Calculated properties

Crystal  Symmetry  Method  Cell volume (Z = 8) [Å³]
BeAl6O10  P2_1/c, no. 14  r²SCAN0  1155